{"formula": "rutile-type ferrous fluoride", "xc": "MACE-MPA-0 (machine-learned potential)", "unit cell volume [Å³]": 77.69, "number of formula units Z": 2}
{"formula": "MoWS₄", "sg": "P6̄m2, #187", "xc": "PBE+D3(BJ)", "unit cell volume [Å³]": 104.1, "number of formula units Z": 1}
{"formula": "InGaO3", "sg": "Cm", "xc": "SevenNet-l3i5+D3(BJ) (machine-learned potential)", "unit cell volume [Å³]": 248.9, "number of atoms in the cell": 20}
{"formula": "HfMoN₂", "sg": "P3̄m1, #164", "xc": "DFT (PBEsol)", "unit cell volume [Å³]": 42.66, "number of formula units Z": 1}